Formula; Space group; lab value; Method; Result
tetragonal MgZnSn2As4; I-4; -; r2SCANh; calculated smallest direct gap 1.030 eV
orthorhombic Ca3B2N4; Cmce; Ca3B2N4 (β, cubic, Im-3m): density 2.511 g/cm³ (calculated from X-ray cell); r2SCAN; "energy above hull 0.0 meV/atom; cohesive energy 5.56 eV/atom; density 2.53 g/cm³"